Calculated properties

[HSE06 hybrid DFT] monoclinic HfO₂ in P2₁/c, pair made of calcium on the hafnium site and calcium on the hafnium site (CaHf–CaHf) (remark: the host may rearrange around Ca_Hf–Ca_Hf(-2)): (−2/−4) charge transition level above the VBM = 2.06 eV, (−2/−4) charge transition level below the CBM = 3.63 eV